## Ba2InO6Pu in I4/m, No. 87
r2SCAN+U results
volume: 15.6 Å³/atom

## Cs4Ga2SnTe8Zn in P2, No. 3
r2SCAN results
volume: 42.7 Å³/atom

## ordered ZrAs0.5P0.5 in R3m, No. 160
PBEsol results
volume: 18.9 Å³/atom

## Cu4InLu in F-43m, No. 216
PBEsol results
volume: 14.7 Å³/atom